VPd6Au2 [P-62m]; r2SCAN (remark: metallic, and in good metals electrons carry most of the heat); Pugh's ratio B/G 3.82; v_l 4.18 km/s; transverse sound velocity 1.84 km/s; Debye velocity 2.08 km/s; Debye characteristic temperature 249 K; minimal lattice thermal conductivity (k_min) 0.71 W/mK
CaBiVO5 [P-1]; r2SCAN shifted to the HSE06 gap; long-wavelength refractive index 2.09; ε_inf 4.36; n(589 nm) 2.16; long-wavelength refractive-index anisotropy 0.067; birefringence Δn at 589 nm 0.077; ν_d 22
(112)-oriented Y4Hf3O12 surface [P-1], O termination above O and 4 O, from the bulk band edges; r2SCAN; surface ionization energy 6.65 eV
ScAu6Zn6 [Immm]; r2SCAN; unscreened free-carrier plasma energy ħω_p 4.95 eV; unscreened plasma energy (minimum over polarisation directions) 4.74 eV; localized surface plasmon resonance quality factor −ε_1/ε_2 at 633 nm 0.69; total solar absorptance of an opaque surface 28 %; visible transmittance T_vis at a film thickness of 10 nm 24 %; width of the hyperbolic frequency range 0.00 eV
TlAg2MoCl6 [R-3]; r2SCAN+U+rVV10; formation energy relative to the convex hull 33 meV per atom; volumetric mass density 4.48 g cm⁻³; energy of formation including the spin-orbit interaction -0.960 eV per atom
RbBe2F5 [C2], electrons; HSE06 with spin–orbit coupling; Seebeck coefficient S at T = 900 K and doping concentration 1e+18 cm⁻³ -567 μV/K; Seebeck coefficient S at T = 900 K and doping concentration 1e+19 cm⁻³ -370 μV/K; Seebeck coefficient S at T = 900 K and doping concentration 1e+20 cm⁻³ -182 μV/K
Mg6AgIn2 [C2/m]; r2SCAN; number of electrons in occupied 4d states per Ag atom 9.9; occupied Ag 4d band center relative to the Fermi level -5.21 eV; number of electrons in occupied 5s states per In atom 1.7; occupied In 5s band center relative to the Fermi level -5.75 eV; number of electrons in occupied 5p states per In atom 3.5; occupied In 5p band center relative to the Fermi level -2.73 eV
(110)-oriented Ba3Sn5 surface [Cmcm], Sn termination above Ba; r2SCAN; azimuthally averaged tensile surface stress 0.1 N/m
AgGeSiP3 [Cm], free holes; r2SCAN with spin–orbit coupling (remark: The undoped crystal's own electrons and holes change the coefficient by 10 μV/K or more up to 10²⁰ per cm³ at 300 K, up to 10²⁰ at 600 K and up to 10²⁰ at 900 K, and the second set's often at heavier doping and lower temperature too. Those values, of which some even have their sign reversed, hang on the overlap, and on giving electrons and holes the same relaxation time. r2SCAN can close a real gap. HSE06 gives these bands a gap of 0.31 eV); Seebeck coefficient S at T = 900 K and doping concentration 1e+18 cm⁻³ -60 μV/K; Seebeck coefficient S at T = 900 K and doping concentration 1e+19 cm⁻³ -55 μV/K; Seebeck coefficient S at T = 900 K and doping concentration 1e+20 cm⁻³ -4 μV/K; Seebeck coefficient S at T = 900 K and doping concentration 1e+21 cm⁻³ 67 μV/K
SrRhGa3 [P63/mmc]; r2SCAN; dip position in the reflection spectrum 520 nm; reflectance R(λ_dip) 44 %
WFe2Ni6 [C2/m]; r2SCAN; principal EFG component V_zz at the W site 2.00 ×10²¹ V/m²; η of the EFG at W 0.59; principal EFG component V_zz at the Fe site -1.77 ×10²¹ V/m²; η of the EFG at Fe 0.73
In7AlN4P4 [P3m1]; PET-OMat-S (machine-learned potential); C44 29.28 GPa; ν_H 0.345; estimated Vickers hardness (empirical correlation) 4.100 GPa; v_L (polycrystal) 4.706 km/s; transverse sound velocity v_t of the polycrystalline aggregate 2.287 km/s; θ_D from the mean sound velocity 280.9 K
Cs3TlHg2Br8 [P-3m1]; r2SCAN+rVV10; average QTAIM atomic volume of Cs 43.1 Å3; average QTAIM atomic volume of Tl 28.7 Å3; average QTAIM atomic volume of Hg 26.8 Å3; average QTAIM atomic volume of Br 43.3 Å3
Ca2ZnAsP [P21/m]; r2SCAN shifted to the HSE06 gap; 589 nm refractive index along an indicatrix axis inclined at 17° to a 3.38; index of refraction at 589 nm for light polarized 20° from the c-axis 3.56; refractive index n_b at 589 nm 3.81
FeIr3 [Pm-3m], dilute Sn dopant; r2SCAN (remark: it replaces Ir; with a chemical potential of -0.03 eV for the replaced atom); solution energy E_sol (elemental solute reference) 0.31 eV
BiGaS3 [Ama2], free holes; HSE06 with spin–orbit coupling; Seebeck coefficient S at T = 900 K and doping concentration 1e+18 cm⁻³ 751 μV/K; Seebeck coefficient S at T = 900 K and doping concentration 1e+19 cm⁻³ 553 μV/K; Seebeck coefficient S at T = 900 K and doping concentration 1e+20 cm⁻³ 355 μV/K; Seebeck coefficient S at T = 900 K and doping concentration 1e+21 cm⁻³ 164 μV/K
La8In [C2/m]; r2SCAN; R(450 nm) 69 %; R(550 nm) 72 %; R(633 nm) 70 %; R(650 nm) 70 %
V2Ru3Ir3 [Pm]; r2SCAN; unscreened free-carrier plasma energy ħω_p 4.18 eV; unscreened plasma energy (minimum over polarisation directions) 3.81 eV; position of the lowest plasmon resonance 11.08 eV; total solar absorptance of an opaque surface 33 %; visible transmittance T_vis at a film thickness of 10 nm 7 %; width of the hyperbolic frequency range 0.00 eV
YSi3N5 [P212121], Mg_Y, under the most favorable growth conditions for the defect; r2SCAN with HSE06 band edges (remark: further charges may be stable); formation energy at the VBM for charge state 0 2.82 eV; formation energy at the VBM for charge state -1 4.10 eV
Sc3HfPt4 [Pmmm]; r2SCAN; visible transmittance T_vis at a film thickness of 10 nm 56 %; width of the hyperbolic frequency range 0.00 eV; average interband ε₂ between 800 and 2500 nm 15
CoNiCu2 [R3m]; r2SCAN; compression modulus 187 GPa
Rb2Zr3OF12 [R-3m]; r2SCAN shifted to the HSE06 gap; direct absorption onset at α = 1 μm⁻¹ 7.55 eV; theoretical blueshift of the absorption onset from the bandgap 0.00 eV; direct absorption onset at α = 10 μm⁻¹ 7.55 eV; α_dir(589 nm) 0.00 per μm; ideal solar cell efficiency η (thickness L = 0.5 μm, direct absorption) 0.0 %
Cs3AgF6 [I4/mmm]; HSE06; theoretical direct band gap 2.19 eV; theoretical fundamental gap including spin–orbit effects 2.07 eV
LaCuMgS3 [P21/m], at 300 K; r2SCAN; phonon frequency at 50% of cumulative κ_lat (grain size 100 nm) 56 1/cm; phonon frequency at 90% of cumulative κ_lat (grain size 100 nm) 172 1/cm